Calculated properties

Within HSE06 hybrid DFT, cesium lead bismuth iodide (CsPbBiI₆) (P312) is found to have a calculated band gap of 3.25 eV.
Within r2SCAN meta-GGA, LaCo₂B₂N (I4/mmm) is found to have a unscreened plasma energy of free electrons of 2.81 eV, a least unscreened plasma energy over polarisations of 2.59 eV, a lowest plasmon of 9.48 eV, a sunlight absorbed by an opaque piece of 46 %, a daylight through a 10 nm film of 23 % and a width of hyperbolic range of 0.00 eV.